[ωB97X] triclinic ZrS₂I₂ in P-1, +1% biaxial strain in the (001) plane: computed VBM–CBM gap = 6.79 eV
[DFT-r2SCAN] cubic AlMg₃ in Pm-3m: Al-3p N(EF) per eV per Al atom = 0.63
[DFT-r2SCAN] orthorhombic MoCu₂O₄F₂ in Pbcn: magnetic moment per atom = 0.00 μB/atom
[r²SCAN+U] Ba5Y8Co4O21 in I4/m: theoretical density = 6.06 g/cm^3
[r²SCAN+rVV10 with HSE06 band edges] Cu3Ga3Te4Se2 in C2, Ga vacancy, site 4c at 0.21 0.99 0.47 (remark: further charges may be stable): (-2/-3) triple acceptor level above the valence band = 0.51 eV, (-2/-3) triple acceptor level below the conduction band = 0.80 eV
[DFT-HSE06] Ra3CdNb2O9 in P-3m1: computed VBM–CBM gap = 4.48 eV
[DFT-r2SCAN] LiTlS2 in Pna21: computed VBM–CBM gap = 1.64 eV
[DFT-r2SCAN] rhombohedral CoFe₃Zr₂ in R-3m: plasma frequency = 3.74 eV, root-mean-square Fermi velocity = 3.39 ×10⁵ m/s, resistivity–mean free path product (ρλ) = 12.4 ×10⁻¹⁶ Ω m², smallest principal plasma frequency = 3.68 eV, plasma frequency along the direction where it is highest = 3.86 eV, ρλ product along the best axis = 11.7 ×10⁻¹⁶ Ω m²
[r²SCAN with HSE06 band edges] Ag2InGaO4 in P-3m1, O vacancy, site 2d at 1/3 2/3 0.42 (remark: further charges may be stable): (+1/0) donor level above the valence band = 1.27 eV, (+1/0) donor level below the conduction band = 0.48 eV
[DFT-r2SCAN] tetragonal Sn₂La₄C in I4/mmm: Fermi-level density of states = 0.12 per eV per atom
[DFT-r2SCAN] orthorhombic Mg₅SrGe₂ in Immm: ρ × λ (worst axis) = 54.5 ×10⁻¹⁶ Ω m²
[r²SCAN+rVV10] Ga2SnO3 in C2/m: theoretical density = 6.32 g/cm^3, E_hull (compound itself excluded from the hull) = 57 meV/atom, cohesive energy Ec = 4.75 eV/atom, DOS at EF = 0.08 per eV per atom
[r²SCAN with HSE06 band edges] crystalline MoNi on amorphous ZrO2 with 4.5 O/nm² between them (remark: a learned potential made the glass; doubtful): Schottky barrier Φp = 3.384 eV
[DFT-r2SCAN] orthorhombic InTa₇ in Cmmm: Ta 5d electron count per atom (filled states) = 4.0, barycentre of the filled part of the Ta 5d band referenced to the Fermi energy = -1.94 eV, In 5s electron count per atom (filled states) = 1.1, barycentre of the filled part of the In 5s band referenced to the Fermi energy = -6.63 eV, In 5p electron count per atom (filled states) = 2.5, barycentre of the filled part of the In 5p band referenced to the Fermi energy = -2.98 eV
[DFT-HSE06] Hf2ZrTiO8 in Imm2: computed VBM–CBM gap = 4.22 eV
[DFT-r2SCAN] orthorhombic Au₅AgMg₂ in Pbam: Im ε_inter at ħω = 3 eV = 7.3, Im ε_inter at ħω = 5 eV = 4.0